triclinic Zn₂Hg₄Se₃S₃ in P1, on the lattice of Cd2Hg4Se3S3 | r2SCAN (remark: doubtful: the gap is so narrow that the bands may be crossed or inverted) | computed lowest direct band-gap energy E_dir 0.129 eV
triclinic SrAg₂GeSeS₃ in P1 | r2SCAN | max. thickness-shear k² 3.7 % | maximum e31,f of a clamped film 0.38 C m⁻² | maximum energy harvesting figure of merit 1.0 GPa
orthorhombic CuRhGeS₄ in Imma | r2SCAN | EFG Vzz (Ge) -4.30 ×10²¹ V/m² | Ge-site field-gradient asymmetry parameter 0.10 | magnitude of CQ(Ge) 20.4 MHz | highest nuclear quadrupole resonance frequency of germanium 3.39 MHz
orthorhombic NbCo in Cmcm | r2SCAN | plasma frequency ωp 2.25 eV | rms electron group velocity at EF 2.71 ×10⁵ m/s | bulk resistivity × electron mean free path 31.1 ×10⁻¹⁶ Ω m² | lowest free-carrier plasma energy 1.96 eV | ħω_p (max) 2.40 eV | ρ × λ (best axis) 27.0 ×10⁻¹⁶ Ω m²
monoclinic LaGdY₂Bi₂ in C2/m | PBEsol | ρ 8.500 g cm⁻³ | mean nearest-neighbour (NN) spacing 3.140 Å | mean interatomic distance between lanthanum and its 8 nearest neighbouring atoms 3.261 Å | mean interatomic distance between gadolinium and its 8 nearest neighbouring atoms 3.245 Å
rhombohedral MgHgTe₂ in R3m, p-type conduction | HSE06 + SOC | thermopower at 300 K for a doping level of 1e+18 cm⁻³ 376 μV K⁻¹ | thermopower at 300 K for a doping level of 1e+19 cm⁻³ 199 μV K⁻¹ | thermopower at 300 K for a doping level of 1e+20 cm⁻³ 96 μV K⁻¹ | thermopower at 300 K for a doping level of 1e+21 cm⁻³ 25 μV K⁻¹
Si2Ge3 in Imma | AM05 (remark: doubtful: it includes the strain energy of another functional's geometry) | E_f 0.02 eV atom⁻¹
rhombohedral NaIrSe₂ in R-3m | r2SCAN+rVV10 | computed lowest direct band-gap energy E_dir 1.159 eV
beta-aluminum titanate in Cmcm, (100) surface plane, Al₂TiO₅-terminated, with Al₂TiO₅ beneath | r2SCAN | surface formation energy 1.35 J/m2
tetragonal Ti₂Ni₂Pt in P4/mbm | r2SCAN | plasma frequency ωp 3.36 eV | rms electron group velocity at EF 3.14 ×10⁵ m/s | bulk resistivity × electron mean free path 14.8 ×10⁻¹⁶ Ω m² | lowest free-carrier plasma energy 2.31 eV | ħω_p (max) 4.81 eV | ρ × λ (best axis) 7.88 ×10⁻¹⁶ Ω m²
monoclinic BiInTe₃ in P2₁/m, mobile electrons | r2SCAN + SOC (remark: The undoped crystal's own electrons and holes change the coefficient by 10 μV/K or more up to 10¹⁸ per cm³ at 300 K, up to 10¹⁹ at 600 K and up to 10²⁰ at 900 K, and the second set's often at heavier doping and lower temperature too. Those values hang on the gap, and on giving electrons and holes the same relaxation time. r2SCAN usually makes a gap too narrow. HSE06 gives these bands a gap of 0.24 eV) | thermopower at 600 K for a doping level of 1e+18 cm⁻³ -76 μV K⁻¹ | thermopower at 600 K for a doping level of 1e+19 cm⁻³ -110 μV K⁻¹ | thermopower at 600 K for a doping level of 1e+20 cm⁻³ -105 μV K⁻¹
tetragonal RbCaFe₄As₄ in P4/mmm | r2SCAN | maximum integrated spin magnetization within an atomic sphere 2.85 μ_B | ΔE (lowest non-altermagnetic order minus lowest altermagnetic order) -107 meV per magnetic atom
orthorhombic ScMn₂ in Cmcm | r2SCAN | incompressibility 66 GPa
trigonal SnGe₂ in P-3m1, +0.5% biaxial strain in the (0001) plane | PBEsol | computed band gap Eg 0.00 eV
monoclinic CuHF₃ in P2₁/c | HSE06 | computed band gap Eg 5.07 eV
GeSiO4 in P3121, at 600 K | r2SCAN | cutoff frequency for 50% of the phonon heat transport 57 cm-1 | cutoff frequency for 90% of the phonon heat transport 173 cm-1